Calculated properties

With r2SCAN meta-GGA, we obtain for rhombohedral CsMo₆Se₇ [R-3, no. 148] (remark: metallic, and in good metals electrons carry most of the heat) a longitudinal elastic wave velocity (vl) of 2.88 km s⁻¹ and a lower limit of lattice thermal conductivity of 0.38 W/mK.